r2SCAN meta-GGA predicts that cubic BeCd$_3$S$_4$ in P$\bar{4}$3m has an elastic constant C$_{11}$ of 88.5 GPa, an elastic constant C$_{12}$ of 57.9 GPa and an elastic constant C$_{44}$ of 32.9 GPa.
r2SCAN meta-GGA gives trigonal Ba$_3$IrO$_9$RuZn in P$\bar{3}$m1 an elastic constant C$_{11}$ of 198 GPa, an elastic constant C$_{12}$ of 87.5 GPa, an elastic constant C$_{13}$ of 72.4 GPa, an elastic constant C$_{33}$ of 211 GPa, an elastic constant C$_{44}$ of 37.3 GPa and an elastic constant C$_{14}$ of 1.9 GPa.
r2SCAN+U predicts that monoclinic Cu$_2$NiO$_2$ in C2/c has an elastic constant C$_{11}$ of 98.8 GPa, an elastic constant C$_{12}$ of 55.1 GPa, an elastic constant C$_{13}$ of 103 GPa, an elastic constant C$_{22}$ of 87.1 GPa, an elastic constant C$_{23}$ of 105 GPa and an elastic constant C$_{33}$ of 242 GPa.
r2SCAN meta-GGA gives BaLaNi2Ge4 in Amm2 an elastic constant C$_{44}$ of 57.5 GPa, an elastic constant C$_{55}$ of 62.7 GPa and an elastic constant C$_{66}$ of 42.5 GPa.
r2SCAN meta-GGA predicts that hexagonal GdInRh in P$\bar{6}$2m has an elastic constant C$_{11}$ of 142 GPa, an elastic constant C$_{12}$ of 89.2 GPa, an elastic constant C$_{13}$ of 86.7 GPa, an elastic constant C$_{33}$ of 128 GPa and an elastic constant C$_{44}$ of 44.2 GPa.
r2SCAN meta-GGA gives monoclinic GaInO$_5$Zn$_2$ in Cm an elastic constant C$_{11}$ of 252 GPa, an elastic constant C$_{12}$ of 146 GPa, an elastic constant C$_{13}$ of 119 GPa, an elastic constant C$_{22}$ of 263 GPa, an elastic constant C$_{23}$ of 120 GPa and an elastic constant C$_{33}$ of 190 GPa.
r2SCAN meta-GGA gives Rh2Al8Ge in C2/m an elastic constant C$_{44}$ of 63.0 GPa, an elastic constant C$_{55}$ of 73.0 GPa, an elastic constant C$_{66}$ of 60.4 GPa, an elastic constant C$_{25}$ of -6.1 GPa and an elastic constant C$_{35}$ of 3.8 GPa.
r2SCAN meta-GGA predicts that orthorhombic Ba$_3$CaSn$_3$ in Cmcm has an elastic constant C$_{44}$ of 19.0 GPa, an elastic constant C$_{55}$ of 23.7 GPa and an elastic constant C$_{66}$ of 18.2 GPa.